First-principles data

Compound, Space group, Method, Remark, Result
Ba2 Fe1 Hg1 S4, "P4/mmm, #123", PBE, another spin order may be lower, total spin moment 3.23 μB per formula unit
Ba5Nb2O9, P63/mmc, r²SCAN, -, net magnetisation per formula unit 0.00 μB
Ag1 Mo4 Na3 O12, "Im-3, #204", r²SCAN, -, net magnetic moment 0.00 μB per formula unit
Cu2 Gd1 Ge2, "I4/mmm, #139", r2SCAN+SOC, other calculations of this phase find no net moment, total spin moment 7.03 μB per formula unit
Cs2Bi2USe6, C2/m, r2SCAN+rVV10, -, total spin moment 0.00 μB per formula unit
Ag1 Cu4, "P4/nmm, #129", r²SCAN, -, net magnetisation per formula unit 0.00 μB
In1 Rh2 V1, "P4/mmm, #123", r²SCAN, -, magnetic moment 0.00 μB/formula unit
Ca1 K1 Na1 Sn1, "P-3m1, #164", r²SCAN, -, magnetic moment per formula unit 0.00 μB
Bi3 Sr2, "Pnna, #52", r²SCAN, -, total magnetic moment per formula unit 0.00 μB
inverse spinel Fe2TiO4, "Imma, #74", PBE, -, magnetic moment 0.13 μB per formula unit
FeNiTlS2, I-4m2, SCAN, not the ground state, total magnetic moment 3.14 μB/formula unit
Na3Ir4O12, P1, r²SCAN, -, total magnetic moment per formula unit 0.00 μB
Ru1 W1, "Pm-3m, #221", r²SCAN, another spin order may be lower, net moment per formula unit 1.13 μB
Al1 Gd1 Li2 O4, "I-42m, #121", HSE06, the magnetic order is undecided, net magnetic moment 0.00 μB/formula unit
Cs2 Ni1 O2, "I4/mmm, #139", r2SCAN+U+rVV10, -, net moment per formula unit 0.00 μB
La1 Pt4, "P6/mmm, #191", r²SCAN, -, total spin moment 0.00 μB/formula unit